| compound | symmetry | functional | result |
|---|---|---|---|
| SrZnGa3 | Fmm2 | DFT-r2SCAN | unit cell volume (Z = 4) 409.8 Å³ |
| MoMnIrSi | Imm2 | DFT-PBEsol | unit cell volume (8 atoms) 104.7 Å³; volume per atom 13.08 Å³ |
| PbHfS₃ | R3c | DFT-r2SCAN | unit cell volume (hexagonal axes) 718.5 Å³; number of formula units Z 6; volume per atom 23.95 Å³ |
| Cd4Pb2S5Te | P3m1 | DFT-PBE | unit cell volume 364.3 Å³; number of atoms in the cell 12 |
| La₃BiSe₂ | P3̄m1 | PET-OMAD-S (machine-learned potential) | unit cell volume 180.1 Å³; number of atoms in the cell 6; volume per atom 30.01 Å³ |
| Ga₄SiS₄ | Pa3̄ | DFT-r2SCAN | unit cell volume 1508 Å³; number of formula units Z 8 |
| MgCdB₄ | Fmmm | DFT-r2SCAN | unit cell volume (96 atoms) 990.4 Å³ |
| Y₂TaO₅ | C2/m | DFT-r2SCAN | unit cell volume (32 atoms) 434.2 Å³; volume per atom 13.57 Å³ |
| YCrTeO6 | P-31c | DFT-HSE06 | unit cell volume (Z = 2) 219.6 Å³ |
| TiNiP | Pnma | DFT-r2SCAN | unit cell volume (Z = 4) 147.7 Å³; volume per atom 12.31 Å³ |
| t-elemental selenium | - | PBE+D3(BJ) | unit cell volume 73.30 Å³; number of atoms in the cell 3; volume per atom 24.43 Å³ |
| OsC₄O₄ | Ibam | r²SCAN+rVV10 | unit cell volume 544.8 Å³; number of atoms in the cell 36; volume per atom 15.13 Å³ |
| CoCu₃ | Cmcm | MEAM (force field) | unit cell volume (Z = 4) 188.1 Å³ |
| Tl3CoF6 | I4/mmm | PBE+U | unit cell volume 380.0 Å³; number of atoms in the cell 20 |
| GaAlSiO₅ | P1̄ | DFT-r2SCAN | unit cell volume 306.9 Å³; number of formula units Z 4 |
| Ta₂IrB₂ | P4/mbm | DFT-PBE | unit cell volume (Z = 2) 120.8 Å³; volume per atom 12.08 Å³ |
| ScPt₅Ga₂ | I4/mmm | DFT-r2SCAN | unit cell volume 243.7 Å³; number of atoms in the cell 16 |
| ZnIn₄P₄Te | R3m | SevenNet-0 (machine-learned potential) | unit cell volume (hexagonal axes, 30 atoms) 811.3 Å³; volume per atom 27.04 Å³ |
| Zr2HgAl | I4/mmm | BEEF-vdW | unit cell volume (8 atoms) 164.7 Å³ |
| Y₂AlSi₂ | Immm | DFT (LDA) | unit cell volume 193.1 Å³; number of atoms in the cell 10; volume per atom 19.31 Å³ |
| InTa₃S₆ | P6̄2m | r²SCAN+rVV10 | unit cell volume 218.2 Å³; number of atoms in the cell 10 |
| MgZnGeO₄ | Imma | MACE-MPA-0 (machine-learned potential) | unit cell volume (28 atoms) 307.5 Å³; volume per atom 10.98 Å³ |
| ZrCoSiH | P4/nmm | DFT-r2SCAN | unit cell volume (8 atoms) 91.76 Å³ |
| Co₂NiGa₃ | R3m | DFT-r2SCAN | unit cell volume (hexagonal axes, Z = 6) 469.4 Å³ |